crystal & space group & system & method & remark & result \\
\hline
CrTi$_4$Se$_8$ & C2/m & - & DFT (r2SCAN) & - & atomic volume 21.1 A^3/atom \\
CoFe$_3$In$_4$O$_{12}$ & P6$_3$/mmc & - & r2SCAN+U & - & formation energy from the elements -1.72 eV per atom \\
MgBe2S3 & R3m & - & Boltzmann equation in r2SCAN+rVV10 & - & ratio of coherence conductivity κ$_c$ to total lattice thermal conductivity κ$_L$ at 300 K (BTE with the r2SCAN functional) 2.40 %; κ$_{ph}$ anisotropy ratio (max/min, 300 K, r2SCAN-BTE) 2.33; lowest directional κ$_L$ at 300 K (r2SCAN+vdW) 4.30 W m-1 K-1; average relative linewidth ⟨Γ/ω⟩ at 300 K from the r2SCAN phonon Boltzmann equation 1.57 %; average lattice thermal conductivity at 300 K from the Boltzmann transport equation with r2SCAN 8.09 W m-1 K-1 \\
KTiBr$_4$ & P-1 & - & r2SCAN+U+rVV10 & - & formation energy from the elements -1.61 eV per atom \\
Cs$_2$MgH$_4$ & Pnma & - & DFT (r2SCAN) & - & first moment of the normalized cesium partial phonon density of states 49 1/cm; first moment of the normalized magnesium partial phonon density of states 211 1/cm; first moment of the normalized hydrogen partial phonon density of states 733 1/cm \\
Pd$_2$Te$_3$Se & C2/m & - & r2SCAN+rVV10 & - & resistivity–mean free path product along the worst axis 41.7 ×10⁻¹⁶ Ω m² \\
strontium magnesium molybdate & I4/m & $\mathrm{Mg_{Mo}}$ & r2SCAN with HSE06 band edges & further charges may be stable & ZPL (e⁻ capture at q = -2) 1.80 eV; lattice relaxation energy for electron capture by the -2 charge state 0.56 eV; ⟨ħω⟩ (e⁻ capture, initial q = -2) 49 meV; HR factor S, lower limit (e⁻ capture, charge state -2) 11.4; classical NMP barrier (e⁻ capture, initial charge state -2) 0.69 eV; E$_{em}$ (radiative e⁻ capture, initial charge -2) 1.24 eV \\
orthorhombic DyFe5P3 & No. 62 & - & DFT (r2SCAN) & - & Dy 5d partial density of states at the Fermi level per eV per Dy atom 0.28; Fe 3d partial density of states at the Fermi level per eV per Fe atom 0.63; P 3p partial density of states at the Fermi level per eV per P atom 0.15 \\
Wadsley–Roth Nb$_9$O$_{21}$(PO$_4$) & I-4 & $\mathrm{F_{O}}$, 8g site at (0.18, 0.78, 0.02) & hybrid DFT (HSE06) & By its imaginary polar vibration the perfect crystal would distort at 0 K, and these numbers are for the undistorted form & ε(+1/0) − E$_v$ 3.69 eV; E$_c$ − ε(+1/0) 0.00 eV \\
Ca$_{11}$Al$_{14}$O$_{32}$ & C2 & $\mathrm{V_{Al}}$, Wyckoff site 2a, x = 0, y = 0.74, z = 0 & r2SCAN with HSE06 band edges & further charges may be stable & ε(+1/0) − E$_v$ 1.07 eV; E$_c$ − ε(+1/0) 3.82 eV; ε(0/−1) − E$_v$ 1.80 eV; E$_c$ − ε(0/−1) 3.09 eV; ε(−2/−3) − E$_v$ 3.84 eV; E$_c$ − ε(−2/−3) 1.06 eV \\
InGa$_2$N$_3$ & Imm2 & under 2.5 GPa pressure & DFT-PBEsol & - & a 3.261 Å; unit-cell edge length b 9.834 Å; unit-cell parameter c 4.647 Å; theoretical density 6.602 g cm⁻³; average nearest-neighbour interatomic distance 1.967 Å; minimum first-shell coordination distance d$_{min}$ of N 1.933 Å \\
Zr2VS4Se2 & P3m1 & - & rev-vdW-DF2 & - & formation energy from the elements -1.22 eV per atom \\
NbN(100)/1L GeSe junction & - & - & r2SCAN+rVV10 & the sheet didn't stay whole & vertical separation d$_z$ at the interface 2.73 Å; contact work function 3.18 eV \\
Hf$_6$Sn$_2$B & P-62m & - & DFT (r2SCAN) & - & resistivity–mean free path product along the worst axis 50.6 ×10⁻¹⁶ Ω m² \\
MgLuYAl & F-43m & - & DFT (LDA) & - & electronic DOS in a window of about ±0.2 eV centered on the Fermi energy 0.546 states/eV per atom; average Fermi velocity 3.820 10⁵ m/s; G$_{Hill}$ 39.82 GPa; VRH Young's modulus 99.14 GPa; C$_{11}$ 87.99 GPa; C$_{12}$ 53.21 GPa \\
AgSn & P6$_3$/mmc & - & DFT (r2SCAN) & - & plasma frequency 7.72 eV; root mean square (RMS) electron velocity on the Fermi surface 12.2 ×10⁵ m/s; ρ·λ 10.2 ×10⁻¹⁶ Ω m²; ħω_p,min 7.00 eV; largest intraband plasma frequency 8.05 eV; figure of merit ρλ along the optimal transport axis 9.49 ×10⁻¹⁶ Ω m² \\
MgPd$_2$Ag & P4/mmm & - & DFT (r2SCAN) & - & absorption cross section per particle volume (C$_{abs}$/V) for a small sphere immersed in water, 400 to 700 nm 20 μm²/μm³; absorption cross section per particle volume (C$_{abs}$/V) for a small sphere immersed in water, 700 to 1350 nm 7.4 μm²/μm³ \\
lithium zinc phosphate & I-4 & - & DFT (r2SCAN) & - & lowest optical-branch frequency at the BZ center (negative for an imaginary mode) 172.7 1/cm \\
CuAg2Pd & I4/mmm & - & optB88-vdW & - & electronic DOS in a window of about ±0.2 eV centered on the Fermi energy 0.300 states/eV per atom \\
Hf$_2$CTe & P6$_3$/mmc & - & DFT (r2SCAN) & - & N(E$_F$) 0.18 per eV per atom \\
Nb$_2$V$_3$Ge & P6$_3$/mmc & - & DFT (r2SCAN) & - & real dielectric function ε$_1$(633 nm) -3.7; imaginary part of the relative permittivity at 633 nm 28 \\
RbAgRhF$_6$ & P312 & - & DFT (r2SCAN) & - & principal component of the electric field gradient at the rhodium site 19.2 ×10²¹ V/m²; η of the EFG at Rh 0.00; principal component of the electric field gradient at the fluorine site 15.3 ×10²¹ V/m²; η of the EFG at F 0.39 \\
NbFe2 & Fd-3m & double counting: fixed, bands: pbesol, kelvin: 300 & PBEsol+DMFT at 300 K with a fixed double counting & - & DMFT magnetic-ion character of the band-edge states (lesser of the two edge values, 0 if there is no gap or a broad band defines it) 0.00 % \\
LiTi$_4$Ru$_6$SnSb$_3$ & R3m & - & r2SCAN+rVV10, without spin-orbit coupling, at 300 K & - & conduction-band density of states effective mass 1.82 m_e; hole density-of-states effective mass 1.30 m_e \\
AgV$_2$AsO$_8$ & P-3m1 & - & r2SCAN shifted to the HSE06 gap & - & static refractive index n(0) 2.01; optical dielectric constant 4.05; optical constant n at 589 nm 2.07; optical birefringence (λ → ∞) 0.099; birefringence value (Δn) at λ = 589 nm 0.098; Abbe no. 22 \\
P-62m Pd2Ge(10-11) on Pm-3n V3Si(100) & - & - & r2SCAN+rVV10 & - & W$_{sep}$ 3.67 J m⁻²; minimum distance across the interface d$_{min}$ 2.39 Å; work function difference (Pd$_2$Ge minus V$_3$Si) 0.82 eV \\
Yb$_5$Fe$_4$Al$_{17}$Si$_6$ & P4/mmm & - & DFT (r2SCAN) & - & principal component of the electric field gradient at the iron site -3.31 ×10²¹ V/m²; η of the EFG at Fe 0.17 \\
LiBa$_2$ReN$_4$ & P2$_1$/m & - & DFT (r2SCAN) & - & n-type DOS effective mass 0.93 m_e; 300 K effective density of conduction-band states N$_C$ 2.3e+19 cm⁻³; gap to the next-higher conduction band 1.02 eV; hole effective mass 4.5 m_e; hole density-of-states effective mass 8.1 m_e; effective density of states in the valence band at 300 K 5.8e+20 cm⁻³ \\
InGa$_2$Sb$_3$ & Cc & $\mathrm{Mg_{In}}$ & DD-RSH-CAM & - & ε(0/−1) − E$_v$ 0.01 eV; E$_c$ − ε(0/−1) 0.72 eV \\
NaYbP2S6 & P-1 & - & r2SCAN+rVV10 & - & magnetisation μ$_{0M}$ 0.013 T; spin polarization at E$_F$ -79 % \\
Na4OI2 & I4/mmm & at 300 K & DFT (r2SCAN) & - & lattice thermal conductivity 1.3 W m-1 K-1; isotopically pure lattice thermal conductivity 1.3 W m-1 K-1; phonon thermal conductivity for a grain size of 100 nm 1.0 W m-1 K-1; lattice thermal diffusivity (D$_{lat}$) 0.80 mm²/s; C$_V$ 1.59 MJ/(m³ K); specific-heat-weighted anharmonic phonon linewidth in percent of frequency 4.8 \\
cubic CdSe(110)/Dy$_2$O$_3$(110) interface & - & - & r2SCAN+rVV10 with HSE06 band edges & 4f levels left out & E$_v$(CdSe) - E$_v$(Dy$_2$O$_3$) 1.10 eV; E$_c$(CdSe) - E$_c$(Dy$_2$O$_3$) -3.00 eV \\